Computed values

crystal  symmetry  theory  remark  result
tetragonal magnesium beryllium iodide MgBeI<sub>4</sub>  I4<sub>1</sub>/a  r2SCAN+rVV10  -  unit cell volume 859.4 Å³; number of formula units Z 4; volume per atom 35.81 Å³
tetragonal In<sub>2</sub>GaBSb<sub>4</sub>  I-42m  r2SCAN meta-GGA  -  unit cell volume (Z = 2) 460.0 Å³
tetragonal CrHfCN  I-4m2  MACE-MPA-0 (machine-learned potential)  -  unit cell volume (16 atoms) 164.4 Å³
orthorhombic strontium zirconium tin oxide Sr<sub>2</sub>ZrSnO<sub>6</sub>  Amm2  MACE-MPA-0 (machine-learned potential)  -  unit cell volume (20 atoms) 286.9 Å³; volume per atom 14.34 Å³
monoclinic strontium lead telluride SrPb<sub>5</sub>Te<sub>6</sub>  C2/m  PET-OMat-S (machine-learned potential)  -  unit cell volume (24 atoms) 863.0 Å³
orthorhombic tantalum gallium oxide TaGa<sub>2</sub>O<sub>4</sub>  Imma  DFT (PBEsol)  -  unit cell volume 385.6 Å³; number of formula units Z 4
Sr2AgBi  Fm-3m  r2SCAN meta-GGA  -  unit cell volume 519.0 Å³; number of atoms in the cell 16; volume per atom 32.44 Å³
tetragonal intermetallic ScMg<sub>2</sub>Cu  P4/nmm  r2SCAN meta-GGA  -  unit cell volume 153.2 Å³; number of formula units Z 2; volume per atom 19.15 Å³
rhombohedral intermetallic Hf<sub>2</sub>V<sub>3</sub>Co  R-3m  r2SCAN meta-GGA  -  unit cell volume (hexagonal axes) 277.5 Å³; number of formula units Z 3; volume per atom 15.42 Å³
B19 VPt  -  HSEsol  -  unit cell volume 54.05 Å³; number of atoms in the cell 4
C20H16Cl2O4  P-1  r2SCAN+rVV10  -  unit cell volume (Z = 1) 417.5 Å³; volume per atom 9.940 Å³
monoclinic PoCl  C2/m  DFT-LDA  doubtful: it relaxed to a cell whose proportions differ from the given one's by over 8%  unit cell volume (Z = 8) 445.7 Å³